Simulation summary

monoclinic Ag2O4SiZn (Pc, no. 7)
functional: DFT-r2SCAN
elastic constant (C44): 14.3 GPa
elastic constant (C55): 21.1 GPa
elastic constant (C66): 15.0 GPa
elastic constant (C15): 6.5 GPa
elastic constant (C25): 0.5 GPa
elastic constant (C35): 7.8 GPa

monoclinic IrPt2Zn6 (C2/m, no. 12)
functional: DFT-r2SCAN
elastic constant (C44): 70.2 GPa
elastic constant (C55): 45.5 GPa
elastic constant (C66): 84.8 GPa
elastic constant (C15): 28.0 GPa
elastic constant (C25): -11.5 GPa
elastic constant (C35): -8.5 GPa

TiNb15 (Pm-3m)
functional: DFT-r2SCAN
elastic constant (C11): 241 GPa
elastic constant (C12): 132 GPa
elastic constant (C44): 12.9 GPa

tetragonal Al2Cu2PdPtZr2 (P-4m2, no. 115)
functional: DFT-r2SCAN
elastic constant (C11): 208 GPa
elastic constant (C12): 124 GPa
elastic constant (C13): 144 GPa
elastic constant (C33): 186 GPa
elastic constant (C44): 44.2 GPa
elastic constant (C66): 21.6 GPa

orthorhombic F7HfKPd (Pnna, no. 52)
functional: DFT-r2SCAN
elastic constant (C44): 14.6 GPa
elastic constant (C55): 38.1 GPa
elastic constant (C66): 11.2 GPa

orthorhombic AgCa6Pt (Amm2, no. 38)
functional: DFT-r2SCAN
elastic constant (C11): 44.9 GPa
elastic constant (C12): 21.5 GPa
elastic constant (C13): 14.8 GPa
elastic constant (C22): 45.7 GPa
elastic constant (C23): 23.7 GPa
elastic constant (C33): 33.9 GPa

C6H12O14P2Zn (P-1)
functional: r2SCAN+rVV10
elastic constant (C24): -4.6 GPa
elastic constant (C25): -1.6 GPa
elastic constant (C26): 1.9 GPa
elastic constant (C34): -1.5 GPa
elastic constant (C35): -15.5 GPa
elastic constant (C36): -3.3 GPa

Nb8Ir (Fmmm)
functional: DFT-r2SCAN
elastic constant (C44): 59.5 GPa
elastic constant (C55): 87.5 GPa
elastic constant (C66): 41.9 GPa

triclinic C9H9Cl2NO (P-1, no. 2)
functional: r2SCAN+rVV10
elastic constant (C44): 5.3 GPa
elastic constant (C55): 9.5 GPa
elastic constant (C66): 5.9 GPa
elastic constant (C14): 2.6 GPa
elastic constant (C15): 2.7 GPa
elastic constant (C16): 1.9 GPa

K3SbTe3 (P213)
functional: r2SCAN+rVV10 and r2SCAN
elastic constant (C11): 24.9 GPa
elastic constant (C12): 7.4 GPa
elastic constant (C44): 6.9 GPa

orthorhombic Ba2Bi2Sr (Cmc21, no. 36)
functional: r2SCAN+rVV10
elastic constant (C11): 49.9 GPa
elastic constant (C12): 20.7 GPa
elastic constant (C13): 20.0 GPa
elastic constant (C22): 40.5 GPa
elastic constant (C23): 17.4 GPa
elastic constant (C33): 15.9 GPa

trigonal CuGa2Rh3 (P-3m1, no. 164)
functional: DFT-r2SCAN
elastic constant (C11): 347 GPa
elastic constant (C12): 163 GPa
elastic constant (C13): 137 GPa
elastic constant (C33): 356 GPa
elastic constant (C44): 80.4 GPa
elastic constant (C14): 26.7 GPa

triclinic C26H46Si2 (P-1, no. 2)
functional: r2SCAN+rVV10
elastic constant (C24): -0.2 GPa
elastic constant (C25): -0.6 GPa
elastic constant (C26): -4.3 GPa
elastic constant (C34): 2.3 GPa
elastic constant (C35): 3.0 GPa
elastic constant (C36): -0.7 GPa

C13H8ClCuN5O (P21/m)
functional: r2SCAN+rVV10
elastic constant (C46): -7.2 GPa

CaAu7Zn5 (Imm2)
functional: DFT-r2SCAN
elastic constant (C44): 25.2 GPa
elastic constant (C55): 11.7 GPa
elastic constant (C66): 5.2 GPa

C6H3FeN2O5 (C2/c)
functional: r2SCAN+rVV10
elastic constant (C11): 47.9 GPa
elastic constant (C12): 44.8 GPa
elastic constant (C13): 37.8 GPa
elastic constant (C22): 83.3 GPa
elastic constant (C23): 15.3 GPa
elastic constant (C33): 54.8 GPa

phase Egg (AlHO4Si)
functional: DFT-r2SCAN
elastic constant (C44): 146 GPa
elastic constant (C55): 165 GPa
elastic constant (C66): 96.8 GPa
elastic constant (C15): -35.8 GPa
elastic constant (C25): -35.0 GPa
elastic constant (C35): -7.1 GPa

monoclinic C7H6Br2N4Zn (P21/c, no. 14)
functional: r2SCAN+rVV10
elastic constant (C11): 22.1 GPa
elastic constant (C12): 11.4 GPa
elastic constant (C13): 13.7 GPa
elastic constant (C22): 17.5 GPa
elastic constant (C23): 6.9 GPa
elastic constant (C33): 62.8 GPa

β-O7P2Sn2 (P-1, no. 2)
functional: DFT-r2SCAN
elastic constant (C24): 3.5 GPa
elastic constant (C25): -2.7 GPa
elastic constant (C26): -9.0 GPa
elastic constant (C34): -4.3 GPa
elastic constant (C35): -8.6 GPa
elastic constant (C36): -5.3 GPa

trigonal BBa2BrO3 (P-3m1, no. 164)
functional: DFT-r2SCAN
elastic constant (C11): 103 GPa
elastic constant (C12): 46.2 GPa
elastic constant (C13): 24.3 GPa
elastic constant (C33): 60.4 GPa
elastic constant (C44): 15.0 GPa
elastic constant (C14): 1.0 GPa

tetragonal Ag2Ti3 (I4/mmm, no. 139)
functional: DFT-r2SCAN
elastic constant (C11): 135 GPa
elastic constant (C12): 113 GPa
elastic constant (C13): 102 GPa
elastic constant (C33): 154 GPa
elastic constant (C44): 61.8 GPa
elastic constant (C66): 56.7 GPa

tetragonal CoErGa5 (P4/mmm, no. 123)
functional: DFT-r2SCAN
elastic constant (C11): 196 GPa
elastic constant (C12): 40.2 GPa
elastic constant (C13): 57.8 GPa
elastic constant (C33): 191 GPa
elastic constant (C44): 59.2 GPa
elastic constant (C66): 54.4 GPa

tetragonal AuCo2Zr2 (P4/mbm, no. 127)
functional: DFT-r2SCAN
elastic constant (C11): 233 GPa
elastic constant (C12): 98.4 GPa
elastic constant (C13): 112 GPa
elastic constant (C33): 212 GPa
elastic constant (C44): 68.3 GPa
elastic constant (C66): 79.9 GPa

triclinic GaPSSe3 (P1, no. 1)
functional: r2SCAN+rVV10
elastic constant (C24): -0.8 GPa
elastic constant (C25): 0.7 GPa
elastic constant (C26): 2.4 GPa
elastic constant (C34): 1.6 GPa
elastic constant (C35): -2.5 GPa
elastic constant (C36): -0.8 GPa

hexagonal Ag6InSn (P-6m2, no. 187)
functional: DFT-r2SCAN
elastic constant (C11): 120 GPa
elastic constant (C12): 73.3 GPa
elastic constant (C13): 70.0 GPa
elastic constant (C33): 144 GPa
elastic constant (C44): 29.4 GPa

Ba3Ga3N5 (C2/c)
functional: DFT-r2SCAN
elastic constant (C44): 38.0 GPa
elastic constant (C55): 33.4 GPa
elastic constant (C66): 12.5 GPa
elastic constant (C15): -2.0 GPa
elastic constant (C25): -2.7 GPa
elastic constant (C35): -6.3 GPa

monoclinic Fe2Ge2NSr2 (C2/m, no. 12)
functional: DFT-r2SCAN
elastic constant (C44): 47.6 GPa
elastic constant (C55): 31.7 GPa
elastic constant (C66): 47.5 GPa
elastic constant (C15): -6.1 GPa
elastic constant (C25): 7.0 GPa
elastic constant (C35): -22.4 GPa

CsAs3O8 (C2/c)
functional: DFT-r2SCAN
elastic constant (C44): 29.1 GPa
elastic constant (C55): 41.6 GPa
elastic constant (C66): 47.4 GPa
elastic constant (C15): -16.7 GPa
elastic constant (C25): -5.5 GPa
elastic constant (C35): -5.0 GPa

BSZr2 MAX phase
functional: DFT-r2SCAN
elastic constant (C11): 277 GPa
elastic constant (C12): 80.7 GPa
elastic constant (C13): 80.0 GPa
elastic constant (C33): 297 GPa
elastic constant (C44): 119 GPa

monoclinic BaO6Sr2W (P21/c, no. 14)
functional: DFT-r2SCAN
elastic constant (C44): 41.8 GPa
elastic constant (C55): 52.9 GPa
elastic constant (C66): 39.0 GPa
elastic constant (C15): -1.9 GPa
elastic constant (C25): -10.2 GPa
elastic constant (C35): 17.5 GPa

Na5SiAs3 (P21/c)
functional: DFT-r2SCAN
elastic constant (C44): 17.4 GPa
elastic constant (C55): 17.1 GPa
elastic constant (C66): 21.7 GPa
elastic constant (C15): -2.4 GPa
elastic constant (C25): 0.9 GPa
elastic constant (C35): 7.8 GPa

orthorhombic P2Rh7Y3 (Cmmm, no. 65)
functional: DFT-r2SCAN
elastic constant (C44): 49.8 GPa
elastic constant (C55): 89.7 GPa
elastic constant (C66): 58.6 GPa